CaHf4N6 [Cmcm] | PBE0 | unit cell volume (44 atoms): 557.5 Å³ | volume per atom: 12.67 Å³
HfSn2 [I4/mcm] | r2SCAN+D3(BJ)+SOC | unit cell volume: 301.4 Å³ | number of formula units Z: 4 | volume per atom: 25.11 Å³
PtNiSi2 [Pmn21] | AM05 | cell volume V (Z = 2): 107.2 Å³
CsRbCuP [P2_1/m] | DFT (r2SCAN) | unit-cell volume (Z = 2): 248.6 Å³